We ran HSE06 on GdV2O4 (Pnma) and found that its total magnetic moment is 0.00 μB/formula unit.
We ran PBE on CuCrS2 (R-3m) and found that its net moment per formula unit is 0.00 μB.